CrCoTe2 [P21/c, monoclinic] was studied in r²SCAN+rVV10, where its net magnetic moment equals 0.00 μB/atom. Within r²SCAN+rVV10, HgCdTe2(100) (P-4m2) [zincblende (110)] deposited on AlGaAs2(112) (P-4m2) [zincblende (110)] is found to have a work of separation of 0.51 J/m², a shortest distance across of 2.50 Å and an interface dipole of -0.04 eV.